DFT results

tetragonal Ir6RhV (#123)
functional: r2SCAN meta-GGA
states at the Fermi level per eV per atom of its element (V 3d): 0.70
states at the Fermi level per eV per atom of its element (Rh 4d): 1.33
states at the Fermi level per eV per atom of its element (Ir 5d): 0.74

orthorhombic AlSc3Ge2 (#71)
functional: r2SCAN meta-GGA
states at the Fermi level per eV per atom of its element (Sc 3d): 0.92
states at the Fermi level per eV per atom of its element (Al 3p): 0.16
states at the Fermi level per eV per atom of its element (Ge 4s): 0.005
states at the Fermi level per eV per atom of its element (Ge 4p): 0.11

AcTiAsO2 (Cmcm)
functional: r2SCAN meta-GGA
states at the Fermi level per eV per atom of its element (Ac 6d): 0.001
states at the Fermi level per eV per atom of its element (Ac 5f): 0.001
states at the Fermi level per eV per atom of its element (Ti 3d): 0.018
states at the Fermi level per eV per atom of its element (As 4s): 0.00
states at the Fermi level per eV per atom of its element (As 4p): 0.031
states at the Fermi level per eV per atom of its element (O 2p): 0.002

tetragonal ZnRh4La2Ge3 (#115)
functional: r2SCAN meta-GGA
states at the Fermi level per eV per atom of its element (La 5d): 0.88
states at the Fermi level per eV per atom of its element (La 4f): 0.11
states at the Fermi level per eV per atom of its element (Rh 4d): 0.53
states at the Fermi level per eV per atom of its element (Zn 3d): 0.018
states at the Fermi level per eV per atom of its element (Ge 4s): 0.042
states at the Fermi level per eV per atom of its element (Ge 4p): 0.56

rhombohedral MoV3Nb2 (#166)
functional: r2SCAN meta-GGA
states at the Fermi level per eV per atom of its element (Nb 4d): 0.25
states at the Fermi level per eV per atom of its element (V 3d): 0.62
states at the Fermi level per eV per atom of its element (Mo 4d): 0.17

tetragonal Pt14NiV (#123)
functional: r2SCAN meta-GGA
states at the Fermi level per eV per atom of its element (V 3d): 1.50
states at the Fermi level per eV per atom of its element (Ni 3d): 1.16
states at the Fermi level per eV per atom of its element (Pt 5d): 1.13

monoclinic InMg5Sc4 (#12)
functional: r2SCAN meta-GGA
states at the Fermi level per eV per atom of its element (Sc 3d): 1.24
states at the Fermi level per eV per atom of its element (In 5s): 0.009
states at the Fermi level per eV per atom of its element (In 5p): 0.24

monoclinic Pd2Ni2Ti2ZrAs4 (#6)
functional: r2SCAN meta-GGA
states at the Fermi level per eV per atom of its element (Zr 4d): 0.16
states at the Fermi level per eV per atom of its element (Ti 3d): 0.33
states at the Fermi level per eV per atom of its element (Ni 3d): 0.15
states at the Fermi level per eV per atom of its element (Pd 4d): 0.073
states at the Fermi level per eV per atom of its element (As 4s): 0.003
states at the Fermi level per eV per atom of its element (As 4p): 0.063

orthorhombic GaCa2Ba (#63)
functional: r2SCAN meta-GGA
states at the Fermi level per eV per atom of its element (Ba 5d): 0.15
states at the Fermi level per eV per atom of its element (Ca 3d): 0.11
states at the Fermi level per eV per atom of its element (Ga 4s): 0.004
states at the Fermi level per eV per atom of its element (Ga 4p): 0.21

MnPd4In (C2/m)
functional: r2SCAN meta-GGA
states at the Fermi level per eV per atom of its element (Mn 3d): 0.21
states at the Fermi level per eV per atom of its element (Pd 4d): 0.23
states at the Fermi level per eV per atom of its element (In 5s): 0.12
states at the Fermi level per eV per atom of its element (In 5p): 0.31

Ca2CoRu3Ge4 (P-4m2)
functional: r2SCAN meta-GGA
states at the Fermi level per eV per atom of its element (Ca 3d): 0.33
states at the Fermi level per eV per atom of its element (Co 3d): 0.75
states at the Fermi level per eV per atom of its element (Ru 4d): 0.95
states at the Fermi level per eV per atom of its element (Ge 4s): 0.058
states at the Fermi level per eV per atom of its element (Ge 4p): 0.21

tetragonal Cr2Zr (#141)
functional: r2SCAN meta-GGA
states at the Fermi level per eV per atom of its element (Zr 4d): 0.75
states at the Fermi level per eV per atom of its element (Cr 3d): 0.61

La2Rh4Ge3Bi (P-4m2)
functional: r2SCAN meta-GGA
states at the Fermi level per eV per atom of its element (La 5d): 0.56
states at the Fermi level per eV per atom of its element (La 4f): 0.061
states at the Fermi level per eV per atom of its element (Rh 4d): 0.42
states at the Fermi level per eV per atom of its element (Ge 4s): 0.044
states at the Fermi level per eV per atom of its element (Ge 4p): 0.34
states at the Fermi level per eV per atom of its element (Bi 6s): 0.034

monoclinic Bi2La4AsN2 (#12)
functional: r2SCAN+rVV10
states at the Fermi level per eV per atom of its element (La 5d): 0.087
states at the Fermi level per eV per atom of its element (La 4f): 0.050
states at the Fermi level per eV per atom of its element (Bi 6s): 0.007
states at the Fermi level per eV per atom of its element (Bi 6p): 0.75
states at the Fermi level per eV per atom of its element (As 4s): 0.001
states at the Fermi level per eV per atom of its element (As 4p): 0.35

Ba2AgAuZn (P21/m)
functional: r2SCAN meta-GGA
states at the Fermi level per eV per atom of its element (Ba 5d): 0.81
states at the Fermi level per eV per atom of its element (Ag 4d): 0.029
states at the Fermi level per eV per atom of its element (Au 5d): 0.033
states at the Fermi level per eV per atom of its element (Zn 3d): 0.004

trigonal AsP (#156)
functional: r2SCAN+rVV10
states at the Fermi level per eV per atom of its element (As 4s): 0.011
states at the Fermi level per eV per atom of its element (As 4p): 0.052
states at the Fermi level per eV per atom of its element (P 3p): 0.060

hexagonal AuFr3Po (#176)
functional: r2SCAN+rVV10
states at the Fermi level per eV per atom of its element (Au 5d): 0.008
states at the Fermi level per eV per atom of its element (Po 6p): 0.080

orthorhombic SnHf2 (#65)
functional: r2SCAN meta-GGA
states at the Fermi level per eV per atom of its element (Hf 5d): 0.71
states at the Fermi level per eV per atom of its element (Sn 5s): 0.011
states at the Fermi level per eV per atom of its element (Sn 5p): 0.13

hexagonal RhTaP (#189)
functional: r2SCAN meta-GGA
states at the Fermi level per eV per atom of its element (Ta 5d): 0.70
states at the Fermi level per eV per atom of its element (Rh 4d): 0.25
states at the Fermi level per eV per atom of its element (P 3p): 0.056

cubic RhRuMnTi (#216)
functional: r2SCAN meta-GGA
states at the Fermi level per eV per atom of its element (Ti 3d): 0.95
states at the Fermi level per eV per atom of its element (Mn 3d): 0.41
states at the Fermi level per eV per atom of its element (Ru 4d): 0.84
states at the Fermi level per eV per atom of its element (Rh 4d): 0.60

orthorhombic SnZnIrCa (#36)
functional: r2SCAN meta-GGA
states at the Fermi level per eV per atom of its element (Ca 3d): 0.28
states at the Fermi level per eV per atom of its element (Ir 5d): 0.49
states at the Fermi level per eV per atom of its element (Zn 3d): 0.012
states at the Fermi level per eV per atom of its element (Sn 5s): 0.033
states at the Fermi level per eV per atom of its element (Sn 5p): 0.49

tetragonal Rh5NbSc4 (#123)
functional: r2SCAN meta-GGA
states at the Fermi level per eV per atom of its element (Sc 3d): 0.25
states at the Fermi level per eV per atom of its element (Nb 4d): 1.65
states at the Fermi level per eV per atom of its element (Rh 4d): 0.45

monoclinic PtU2Si2 (#12)
functional: r2SCAN meta-GGA
states at the Fermi level per eV per atom of its element (U 6d): 0.26
states at the Fermi level per eV per atom of its element (U 5f): 1.43
states at the Fermi level per eV per atom of its element (Pt 5d): 0.17
states at the Fermi level per eV per atom of its element (Si 3p): 0.19

La2Pt2Si (Immm)
functional: r2SCAN meta-GGA
states at the Fermi level per eV per atom of its element (La 5d): 0.72
states at the Fermi level per eV per atom of its element (La 4f): 0.064
states at the Fermi level per eV per atom of its element (Pt 5d): 0.10
states at the Fermi level per eV per atom of its element (Si 3p): 0.21

Ca3Ag3Ga8 (Immm)
functional: r2SCAN meta-GGA
states at the Fermi level per eV per atom of its element (Ca 3d): 0.27
states at the Fermi level per eV per atom of its element (Ag 4d): 0.047
states at the Fermi level per eV per atom of its element (Ga 4s): 0.039
states at the Fermi level per eV per atom of its element (Ga 4p): 0.24

tetragonal Ga4AgBa2Si3 (#115)
functional: r2SCAN meta-GGA
states at the Fermi level per eV per atom of its element (Ba 5d): 0.42
states at the Fermi level per eV per atom of its element (Ag 4d): 0.069
states at the Fermi level per eV per atom of its element (Ga 4s): 0.11
states at the Fermi level per eV per atom of its element (Ga 4p): 0.33
states at the Fermi level per eV per atom of its element (Si 3p): 0.22

triclinic HgAg4Cl8 (#2)
functional: r2SCAN+rVV10
states at the Fermi level per eV per atom of its element (Ag 4d): 0.51
states at the Fermi level per eV per atom of its element (Hg 5d): 0.018
states at the Fermi level per eV per atom of its element (Cl 3p): 0.39

Cs2Zn3GeAs4 (C222)
functional: r2SCAN+rVV10
states at the Fermi level per eV per atom of its element (Zn 3d): 0.007
states at the Fermi level per eV per atom of its element (Ge 4s): 0.031
states at the Fermi level per eV per atom of its element (Ge 4p): 0.002
states at the Fermi level per eV per atom of its element (As 4s): 0.00
states at the Fermi level per eV per atom of its element (As 4p): 0.16

monoclinic AuPt3B (#12)
functional: r2SCAN meta-GGA
states at the Fermi level per eV per atom of its element (Pt 5d): 0.31
states at the Fermi level per eV per atom of its element (Au 5d): 0.12
states at the Fermi level per eV per atom of its element (B 2p): 0.15

rhombohedral In4MnAgS8 (#160)
functional: r2SCAN meta-GGA
states at the Fermi level per eV per atom of its element (Ag 4d): 0.16
states at the Fermi level per eV per atom of its element (Mn 3d): 0.66
states at the Fermi level per eV per atom of its element (In 5s): 0.005
states at the Fermi level per eV per atom of its element (In 5p): 0.012
states at the Fermi level per eV per atom of its element (S 3p): 0.23

trigonal AlCr8Ta3 (#156)
functional: r2SCAN meta-GGA
states at the Fermi level per eV per atom of its element (Ta 5d): 0.27
states at the Fermi level per eV per atom of its element (Cr 3d): 0.59
states at the Fermi level per eV per atom of its element (Al 3p): 0.061

Ni3Ir (Imm2)
functional: r2SCAN meta-GGA
states at the Fermi level per eV per atom of its element (Ni 3d): 1.33
states at the Fermi level per eV per atom of its element (Ir 5d): 1.01